Calculated properties

scheelite-type O8PbThV2 (I-4), N-for-O substitution | r2SCAN | room-temperature linewidth of the acceptor emission band: 0.64 eV | total Huang-Rhys (HR) factor of the defect centre: 11.6